Compound, Symmetry, Case, Method, Remark, ΔE_sub [eV]
AgAlCu5Pt, R3m, "Ag-site Pb (PbAg), 1 in 4", r2SCAN-L, doubtful: it includes the strain energy of another functional's geometry, 0.6
CaCu6Mg6, C2/m, "Cu-site Zn (ZnCu) (site 2 of 2), 1 in 12", MACE-MPA-0 (machine-learned potential), -, -0.1
Ir4Sb3SnSr2, C222, "Sb-site P (PSb) (5-fold site), 1 in 9", HSE, doubtful: it includes the strain energy of another functional's geometry, -0.2
Ba6IrO2, C2/m, "Ba-site Sr (SrBa) (next to 3 O), 1 in 18", HSE, -, 0.1
cubic CaSiO3 perovskite, Pm-3m, "Ce substituting for Ca, 1 in 8", r²SCAN, -, 2.4
Au2Nb, P6/mmm, "Nb-site Sc (ScNb), 1 in 9", MACE-MPA-0 (machine-learned potential), -, -1.4
BaIn9Rh2, P6/mmm, "In-site Hg (HgIn) (10-fold site), 1 in 18", DFT-LDA, doubtful: it includes the strain energy of another functional's geometry, -0.2
akimotoite (MgO3Si), -, "Si-site Pt (PtSi), 1 in 8", r2SCAN+D3(BJ)-ATM, doubtful: it includes the strain energy of another functional's geometry, 7.6
B-O5Ta2, -, "Ta-site Se (SeTa), 1 in 12", SevenNet-0+D3(BJ) (machine-learned potential), -, 8.5
Mo3Se6Te2Ti, Imm2, "Se-site Br (BrSe) (next to 3 Mo), 1 in 12", r2SCAN+D3(BJ), -, 0.3
SrZrPI, R3m, "Na substituting for Sr, 1 in 7", OFR2, doubtful: it includes the strain energy of another functional's geometry, 0.8
SrAl4O7, C2/c, "H substituting for O (site 1 of 4), 1 in 28", GGA-PBEsol, -, 7.0